First-principles data

With a dielectric-dependent hybrid with spin–orbit coupling, we obtain for KNbO3/LaGa0.25Sc0.75O3 on SrTiO3(001) a hole barrier from the first layer into the second of -0.077 eV, a calculated first layer's gap of 2.983 eV and a calculated second layer's gap of 6.405 eV. With HSE06 with spin–orbit coupling, we obtain for the junction between Ge and Si0.75Ge0.15625Sn0.09375, (001) orientation, at the in-plane lattice constant of Ge a hole barrier from the first layer into the second of 0.348 eV and a calculated first layer's gap of 0.716 eV. Calculations on the junction between PbGeO3 and NaTaO3, (001) orientation, at the in-plane lattice constant of PbGeO3 with a dielectric-dependent hybrid with spin–orbit coupling yield a hole barrier from the first layer into the second of 1.224 eV, a calculated first layer's gap of 0.824 eV and a calculated second layer's gap of 4.484 eV. Calculations on the junction between Al0.375Ga0.625N and In0.125Al0.875N, (0001) orientation, at the in-plane lattice constant of In0.125Al0.875N with HSE06 with spin–orbit coupling (remark: this method failed a lab check: barrier for holes) yield a hole barrier from the first layer into the second of 0.195 eV. With a dielectric-dependent hybrid with spin–orbit coupling, we obtain for the junction between K0.5Na0.5TaO3 and AgTaO3, (001) orientation, at the in-plane lattice constant of GdScO3 a hole barrier from the first layer into the second of -0.690 eV, a calculated first layer's gap of 3.912 eV and a calculated second layer's gap of 3.280 eV. With a dielectric-dependent hybrid with spin–orbit coupling, we obtain for the junction between β-In0.5Ga1.5O3 and β-Al0.25In0.25Ga1.5O3, (010) orientation, at the in-plane lattice constant of β-Al0.25In0.25Ga1.5O3 (remark: this method failed a lab check: barrier for holes) a hole barrier from the first layer into the second of 0.0247 eV. With a dielectric-dependent hybrid with spin–orbit coupling, we obtain for the junction between PbTiO3 and KTa0.25Nb0.75O3, (001) orientation, at the in-plane lattice constant of PrScO3 a hole barrier from the first layer into the second of 0.965 eV, a calculated first layer's gap of 2.304 eV and a calculated second layer's gap of 2.945 eV. With a dielectric-dependent hybrid with spin–orbit coupling, we obtain for the junction between PbHf0.5Ti0.5O3 and LaAl0.5Lu0.5O3, (001) orientation, at the in-plane lattice constant of PbHf0.5Ti0.5O3 a hole barrier from the first layer into the second of 0.757 eV, a calculated first layer's gap of 3.279 eV and a calculated second layer's gap of 6.440 eV. With HSE06 with spin–orbit coupling, we obtain for Hg0.3125Cd0.6875S/InP on InP(110) a hole barrier from the first layer into the second of -0.582 eV, a calculated first layer's gap of 1.473 eV and a calculated second layer's gap of 1.384 eV. Calculations on the junction between K0.5Ag0.5NbO3 and BaTiO3, (001) orientation, at the in-plane lattice constant of SrTiO3 with a dielectric-dependent hybrid with spin–orbit coupling yield a hole barrier from the first layer into the second of 0.112 eV, a calculated first layer's gap of 2.59 eV and a calculated second layer's gap of 3.20 eV. With a dielectric-dependent hybrid with spin–orbit coupling, we obtain for the junction between SrSnO3 and BaHf0.75Sn0.25O3, (001) orientation, at the in-plane lattice constant of SrSnO3 a hole barrier from the first layer into the second of -0.136 eV, a calculated first layer's gap of 4.281 eV and a calculated second layer's gap of 6.333 eV. With HSE06 with spin–orbit coupling, we obtain for the junction between In0.5Al0.3125Ga0.1875P and AlAs0.8125P0.1875, (001) orientation, at the in-plane lattice constant of GaAs a hole barrier from the first layer into the second of -0.034 eV, a calculated first layer's gap of 2.198 eV and a calculated second layer's gap of 1.959 eV. With HSE06 with spin–orbit coupling, we obtain for MgSe/InP on InP(110) a hole barrier from the first layer into the second of -1.38 eV, a calculated first layer's gap of 3.53 eV and a calculated second layer's gap of 1.38 eV. Calculations on the junction between β-Ga2O3 and β-Al1.25In0.5Ga0.25O3, (001) orientation, at the in-plane lattice constant of β-Ga2O3 with a dielectric-dependent hybrid with spin–orbit coupling (remark: this method failed a lab check: barrier for holes) yield a hole barrier from the first layer into the second of 0.145 eV. Calculations on the junction between SrTiO3 and K0.5Ag0.5NbO3, (001) orientation, at the in-plane lattice constant of SrTiO3 with a dielectric-dependent hybrid with spin–orbit coupling yield a hole barrier from the first layer into the second of -0.256 eV, a calculated first layer's gap of 3.447 eV and a calculated second layer's gap of 2.588 eV. With HSE06 with spin–orbit coupling, we obtain for the junction between Al0.125Ga0.875N and GaN, (10−10) orientation, at the in-plane lattice constant of GaN (remark: this method failed a lab check: barrier for holes) a hole barrier from the first layer into the second of -0.072 eV.